Computed values

BaSmCuO$_2$(BO$_3$) in P4bm, no. 100 by r2SCAN shifted to the HSE06 gap -> refractive index at 589 nm (E ⊥ c) 2.22, refractive index n in the crystallographic c direction at λ = 589 nm 1.86
LuZrF$_7$ in P2$_1$, no. 4 by r2SCAN shifted to the HSE06 gap -> index of refraction for a-polarized light (589 nm) 1.49, refractive index n$_b$ at 589 nm 1.49, refractive index n for 589 nm light polarised normal to (001) 1.50